With r2SCAN+rVV10, we obtain for HgZn₃₈PtTe₄₀ (space group Pm) a unit cell volume (80 atoms) of 2257 Å³.
With HSE06 hybrid DFT, we obtain for Zr₃Cu₂AuAl₃ (space group P6̄2m) a unit cell volume of 155.3 Å³ and a number of atoms in the cell of 9.
Calculations on Ta₂MnB₂ (space group P4/mbm) with r2SCAN meta-GGA yield a volume of the unit cell of 112.0 Å³ and a number of formula units Z of 2.
With MACE-MPA-0 (machine-learned potential), we obtain for Li₄Zn₂SiGeO₈ (space group Pm) a cell volume of 176.2 Å³ and a number of formula units Z of 1.
Calculations on ordered In₀.₅Ga₀.₅As (space group Cm) with r2SCAN+D4 yield a unit cell volume of 404.0 Å³ and a number of atoms in the cell of 16.
With r2SCAN meta-GGA, we obtain for Y4Sn2N (space group I4/mmm) a unit cell volume (14 atoms) of 351.8 Å³ and a volume per atom of 25.13 Å³.
With DFT-LDA, we obtain for NbS (space group P-6m2) a unit cell volume of 29.87 Å³ and a number of atoms in the cell of 2.
Calculations on Ag₂HgGeS₄ (space group I4̄2m) with HSE06 hybrid DFT yield a unit cell volume (16 atoms) of 373.6 Å³ and a volume per atom of 23.35 Å³.